First-principles data

formula  space group  theory  result
Na4CuMnF8  P4/mmm  PBE+U  unit cell volume (14 atoms) 201.0 Å³; volume per atom 14.36 Å³
BaHgF4  P4/mmm  BLYP  unit cell volume (Z = 1) 105.4 Å³
HgHfPd  P4/nmm  DFT-PBEsol  unit cell volume (Z = 2) 112.2 Å³
Tl2Se3  C2/c  PET-MAD-S 1.6 (machine-learned potential)  unit cell volume 571.9 Å³; number of atoms in the cell 20
YMgSn  I4/mmm  DFT-r2SCAN  unit cell volume 306.8 Å³; number of atoms in the cell 12
Nd6Dy9H4O15F11  Cm  DFT-r2SCAN  unit cell volume 1226 Å³; number of formula units Z 2
rutile VO2  -  SevenNet-l3i5 (machine-learned potential)  unit cell volume (Z = 2) 61.85 Å³
HgIn4Sb4S  R3m  DFT-HSE06  unit cell volume (hexagonal axes) 1004 Å³; number of atoms in the cell 30